Computed values

Co3N4 (#227) by LDA => volume of the unit cell (Z = 8) 470.1 Å³
Sr3Sc2Si3O12 (#230) by r²SCAN => unit cell volume 1974 Å³, number of atoms in the cell 160
CsScO2 (I-42d) by r²SCAN => cell volume 331.5 Å³, number of atoms in the cell 16
Ca2Au3Ga5 (Cmc21) by r²SCAN => conventional cell volume 772.8 Å³, number of formula units Z 4
NbGe2 (P6222) by MACE-MPA-0 (machine-learned potential) => cell volume V (Z = 3) 146.8 Å³
Li3NbOCl5 (#65) by r2SCAN+rVV10 => unit cell volume 736.0 Å³, number of atoms in the cell 40
Nd4FeHg (#216) by PBE => unit cell volume (96 atoms) 2640 Å³
Cd4SSe3 (#160) by Stillinger-Weber (force field) => cell volume V (hexagonal axes) 646.8 Å³, number of formula units Z 3, volume per atom 26.95 Å³
PdS2 (palladium disulfide) (#61) by LDA => unit-cell volume (Z = 4) 211.0 Å³
RbNaHfF6 (P4/nmm) by r²SCAN => cell volume 319.0 Å³, number of formula units Z 2
Ag6Mo10O33 (#2) by r2SCANh => cell volume V (Z = 1) 651.7 Å³
BaAgCuSb2 (P4/nmm) by r2SCAN+rVV10+SOC => unit cell volume 247.6 Å³, number of atoms in the cell 10
InGa6As7 (#160) by PBEsol => unit cell volume (hexagonal axes, Z = 3) 985.3 Å³
Li4CuNBrCl (Imm2) by HSE06 => volume of the unit cell 263.1 Å³, number of atoms in the cell 16, volume per atom 16.44 Å³
NiAgRh3 (#8) by PBEsol => volume of the unit cell 135.9 Å³, number of atoms in the cell 10, volume per atom 13.59 Å³
Cs2Li4WO6 (#164) by r²SCAN => cell volume 172.8 Å³, number of formula units Z 1
ordered Pd4Te0.5S0.5 (#81) by HSE06 => conventional cell volume 159.0 Å³, number of atoms in the cell 10
PdAg (#187) by PBE => conventional cell volume (Z = 1) 32.86 Å³, volume per atom 16.43 Å³
ZrTa2SnSe8 (#10) by r2SCAN+rVV10 => cell volume (12 atoms) 297.4 Å³
BiMg2Se3F (#187) by r2SCAN+rVV10 => volume of the unit cell 143.0 Å³, number of atoms in the cell 7
tetragonal thallium monofluoride (#129) by rev-vdW-DF2 => cell volume V (4 atoms) 92.76 Å³, volume per atom 23.19 Å³
Nb6Re (#148) by PBEsol => cell volume V (hexagonal axes, 21 atoms) 355.4 Å³
Sr2Ag2SiGe (P4mm) by PET-MAD-S 1.6 (machine-learned potential) => volume of the conventional unit cell (6 atoms) 148.3 Å³
SnTe (Pnma) by HSE06 => cell volume 256.2 Å³, number of atoms in the cell 8